{"formula": "BaVS3", "sg": "Cc", "xc": "r2SCAN shifted to the HSE06 gap", "zero-frequency electronic refractive index": 2.60, "high-frequency dielectric constant": 6.78, "589 nm refractive index": 3.04, "Δn(λ → ∞)": 0.258, "refractive-index anisotropy at 589 nm": 0.449, "direct-transition absorption onset at α = 1 × 10⁴ cm⁻¹ [eV]": 2.19}
{"formula": "trigonal LiLaMg2Ge2 (lithium lanthanum magnesium germanide)", "sg": "P-3m1, trigonal", "xc": "r2SCAN meta-GGA", "resistivity–mean free path product along the worst axis [×10⁻¹⁶ Ω m²]": 202}
{"formula": "NdIr2Cd", "sg": "Pmma", "xc": "MACE-MPA-0 (machine-learned potential)", "remark": "without LO-TO splitting", "highest Γ-point phonon frequency [cm⁻¹]": 166}
{"formula": "I4/mmm TiAl3 (101)/P4_2/mnm MgSb2O6 (100)", "xc": "r2SCAN+rVV10", "remark": "this method failed a lab check: work of separation", "interface separation energy [J/m2]": 3.74}
{"formula": "monoclinic Rb2CeCl4F2", "sg": "C2/m, monoclinic", "xc": "r2SCAN+rVV10 shifted to the HSE06 gap", "direct-transition absorption onset at α = 1 × 10⁴ cm⁻¹ [eV]": 3.47, "theoretical onset–gap separation (E_onset − E_gap) [eV]": 0.21, "direct-transition absorption onset at α = 10 × 10⁴ cm⁻¹ [eV]": 3.62, "linear absorption coefficient (direct transitions, 589 nm) [per μm]": 0.00, "ideal solar cell efficiency for a 0.5 μm thick absorber with direct absorption only [%]": 1.4}
{"formula": "rhombohedral Y6TaO12 (yttrium tantalum oxide)", "sg": "R-3, rhombohedral", "xc": "r2SCAN and PBEsol", "total (electronic + ionic) dielectric constant": 21.2}
{"formula": "amorphous ZrO2", "case": "interstitial B, mean over sites", "xc": "r2SCAN meta-GGA", "remark": "the same calculation in HSE06 failed its lab check; a learned potential made the glass", "charge-state transition level (+3/+2) referenced to the VBM [eV]": 3.41, "charge-state transition level (+2/+1) referenced to the VBM [eV]": 3.40, "charge-state transition level (+3/+1) referenced to the VBM [eV]": 3.41}
{"formula": "monoclinic C14H9BrN4O", "sg": "C2/m, monoclinic", "xc": "r2SCAN+SOC", "spin-orbit-induced spin splitting in the valence band [meV]": 0.00, "VB spin-splitting coefficient α [eV Å]": 0.00, "conduction-electron spin splitting [meV]": 0.00, "spin-splitting strength α in the conduction band [eV Å]": 0.00}
{"formula": "ilmenite-type CoMnO3", "xc": "PBEsol+DMFT at 600 K", "relative DMFT spectral weight of the magnetic ions at the poorer gap edge (taken as 0 for no gap or a gap set by a wide band) [%]": 17, "DMFT average long-lived local moment per Mn atom [μ_B]": 2.96}
{"formula": "orthorhombic BiFePaO6 (bismuth iron protactinium oxide)", "sg": "Cmm2, orthorhombic", "xc": "HSE06 hybrid DFT", "theoretical band gap Eg [eV]": 1.31}
{"formula": "trigonal Cd2Hg2SSe3", "sg": "P3m1, trigonal", "xc": "DFT-LDA", "wavenumber of the lowest-lying optical phonon at the Brillouin zone centre (negative if imaginary) [cm⁻¹]": 20.44}
{"formula": "Ta10Ga6N", "sg": "P-31m", "xc": "r2SCAN meta-GGA", "number of electrons in occupied 5d states per Ta atom": 3.9, "mean energy of the filled tantalum 5d states measured from the Fermi level [eV]": -2.42, "number of electrons in occupied 4s states per Ga atom": 1.0, "mean energy of the filled gallium 4s states measured from the Fermi level [eV]": -7.40, "number of electrons in occupied 4p states per Ga atom": 2.4, "mean energy of the filled gallium 4p states measured from the Fermi level [eV]": -3.15}
{"formula": "monoclinic Ti4Cr2Zn3C3 (titanium chromium zinc carbide)", "sg": "C2/c, monoclinic", "xc": "r2SCAN meta-GGA", "shortest Cr–C bond length [Å]": 1.97, "shortest Ti–C bond length [Å]": 2.09, "minimum Zn–Zn interatomic distance [Å]": 2.58}
{"formula": "lautite (CuAsS)", "xc": "r2SCAN meta-GGA", "Cu 3d partial density of states at the Fermi level per eV per Cu atom": 0.010, "As 4s partial density of states at the Fermi level per eV per As atom": 0.002, "As 4p partial density of states at the Fermi level per eV per As atom": 0.018, "S 3p partial density of states at the Fermi level per eV per S atom": 0.013}
{"formula": "hexagonal Tl3PO4", "sg": "P6_3, hexagonal", "case": "300 K", "xc": "r2SCAN meta-GGA", "cubic anharmonicity of the forces at classical thermal amplitudes as a percentage of the harmonic term": 16}
{"formula": "BaSr2CaZr2Ti2O12", "sg": "R3m", "xc": "DFT (PBEsol)", "theoretical lowest direct band-gap energy E_dir [eV]": 2.561}
{"formula": "tetragonal Ti2NbAuC (titanium niobium gold carbide)", "sg": "P4/mmm, tetragonal", "xc": "r2SCAN meta-GGA", "E_form [eV per atom]": -0.56}
{"formula": "monoclinic C4H4CaO6", "sg": "C2/c, monoclinic", "case": "Va_O, Wyckoff position 8f (0.1, 0.46, 0.8), chemical potentials set by the host's decomposition products", "xc": "r2SCAN+rVV10 with HSE06 band edges", "E_f(q = +2, EF = E_VBM) [eV]": -1.85, "E_f(q = 0, EF = E_VBM) [eV]": 0.38}
{"formula": "monoclinic La-Cu-Al compound La3Cu2Al3", "sg": "P2_1/m, monoclinic", "xc": "HSE06 hybrid DFT", "mean density of states in a window of roughly ±0.4 eV centred on EF [states/eV per atom]": 0.572}
{"formula": "monoclinic Hf-Ta-Pt compound HfTaPt10", "sg": "C2/m, monoclinic", "xc": "r2SCAN+D3(BJ)", "mean density of states in a window of roughly ±0.4 eV centred on EF [states/eV per atom]": 0.700}
{"formula": "trigonal Ni-Pd-Bi compound NiPdBi2", "sg": "P-3m1, trigonal", "xc": "r2SCAN meta-GGA", "number of electrons in occupied 6p states per Bi atom": 3.2, "mean energy of the filled bismuth 6p states measured from the Fermi level [eV]": -3.40}
{"formula": "rhombohedral BaHgO2 (barium mercury oxide)", "sg": "R-3m, rhombohedral", "xc": "r2SCAN meta-GGA", "average QTAIM charge of Ba [e]": 1.60, "average QTAIM charge of Hg [e]": 0.75, "average QTAIM charge of O [e]": -1.18}
{"formula": "orthorhombic RbBa2PuBr8 (rubidium barium plutonium bromide)", "sg": "Pmmm, orthorhombic", "xc": "HSE06 hybrid DFT", "theoretical smallest direct band-gap energy Eg,dir [eV]": 3.04}
{"formula": "tetragonal Cd3P2", "measured": "a = 8.75, c = 12.28 Å (Zn3P2 type)", "xc": "HSEsol", "length of lattice vector a [Å]": 8.695, "lattice parameter c [Å]": 12.211}
{"formula": "tetragonal Sn4PbSe5 (tin lead selenide)", "sg": "I4/m, tetragonal", "case": "+2.4% axial strain along [100] at fixed cross-section", "xc": "DFT (PBEsol)", "ΔE vs. the undeformed cell [meV/atom]": 5.486, "uniaxial stress (tension positive) [GPa]": 2.656}
{"formula": "monoclinic La-Co-Ga compound LaCoGa", "sg": "P2_1/c, monoclinic", "xc": "r2SCAN meta-GGA", "R(450 nm) [%]": 47, "R(550 nm) [%]": 50, "R(633 nm) [%]": 50, "R(650 nm) [%]": 50}
{"formula": "LiEuTiO4", "sg": "Pbcm", "xc": "r2SCAN meta-GGA", "⟨V_Bader⟩(Li) [Å^3]": 3.1, "⟨V_Bader⟩(Eu) [Å^3]": 14.8, "⟨V_Bader⟩(Ti) [Å^3]": 7.0, "⟨V_Bader⟩(O) [Å^3]": 14.2}
{"formula": "orthorhombic Cs2NaGdP2 (cesium sodium gadolinium phosphide)", "sg": "Ibam, orthorhombic", "xc": "HSE06 hybrid DFT", "theoretical smallest direct band-gap energy Eg,dir [eV]": 1.97}
{"formula": "monoclinic Sr2AgPtO6 (strontium silver platinum oxide)", "sg": "P2_1/c, monoclinic", "xc": "r2SCAN meta-GGA", "shortest Pt–O bond length [Å]": 1.96, "shortest Ag–O bond length [Å]": 2.18, "shortest Sr–O bond length [Å]": 2.46}
{"formula": "cubic Mg-Tc compound MgTc", "sg": "Pm-3m, cubic", "xc": "G0W0@r2SCAN", "excited-electron lifetime at 2 eV from one-shot GW [fs]": 3.2, "inelastic mean free path of electrons at 2 eV from one-shot GW [nm]": 1.8, "inelastic mean free path of electrons at 5 eV from one-shot GW [nm]": 1.2, "inelastic lifetime τ of 2 eV holes in the G0W0 approximation [fs]": 3.2, "hole λ_inel (2 eV, G₀W₀) [nm]": 1.0}
{"formula": "triclinic C9H11CdClN6O", "sg": "P-1, triclinic", "xc": "r2SCAN+rVV10", "stiffness coefficient c24 [GPa]": -1.5, "stiffness coefficient c25 [GPa]": -0.3, "stiffness coefficient c26 [GPa]": -1.8, "stiffness coefficient c34 [GPa]": 2.8, "stiffness coefficient c35 [GPa]": -0.2, "stiffness coefficient c36 [GPa]": -2.3}
{"formula": "tetragonal Tl2TeCl4Br2", "sg": "I4/mmm, tetragonal", "xc": "HSE06 hybrid DFT", "E_form [eV per atom]": -0.78}